Computed values

Within r2SCAN, MgVO2 (R-3m) is found to have a net magnetic moment of 0.00 μB/formula unit. YbAg (Pnma) was studied in r2SCAN, where its magnetic moment equals 0.00 μB/formula unit. Ag4 Ca4 Ga1 (No. 139) was studied in PBEsol, where its magnetic moment equals 0.00 μB/formula unit. Within WC, In6 Sc4 Ti1 Zr1 (No. 139) is found to have a magnetic moment of 0.03 μB per formula unit.